{"compound": "Si2 Y3 Zn4", "space_group": "C2/m", "method": "r²SCAN", "B0 [GPa]": 84}
{"compound": "Ba2 S1 Se1", "space_group": "R3̄m", "method": "r²SCAN", "B0 [GPa]": 41}
{"compound": "ZnBe3Se4", "space_group": "P-43m", "method": "r²SCAN", "B0 [GPa]": 76}
{"compound": "Hf1 Ni1 Si1", "space_group": "Pnma", "method": "PET-OMAD-S (machine-learned potential)", "B0 [GPa]": 170}
{"compound": "La8 S1 Se1 Te4 W2", "space_group": "C2/m", "method": "PET-OMat-S (machine-learned potential)", "B0 [GPa]": 52}
{"compound": "Ba1 Cu1 Pd1 Si1", "space_group": "R3m", "method": "r²SCAN", "B0 [GPa]": 67}
{"compound": "As1 Ca1 In1", "space_group": "P4/nmm", "method": "r²SCAN+rVV10", "B0 [GPa]": 42}
{"compound": "La2 Mn2 O7 Sr1", "space_group": "I4/mmm", "method": "r²SCAN+U", "B0 [GPa]": 158}
{"compound": "Ge4 Ir1 Ni4 Pd1 Si2", "space_group": "I4mm", "method": "HSE", "B0 [GPa]": 159}
{"compound": "B2 Pt3 Rh1", "space_group": "Pm", "method": "r²SCAN", "B0 [GPa]": 247}
{"compound": "La2 Ni1 Rh1 Zn4", "space_group": "Amm2", "method": "r²SCAN", "B0 [GPa]": 80}
{"compound": "La1 Li3 Se3", "space_group": "R3̄", "method": "r²SCAN", "B0 [GPa]": 37}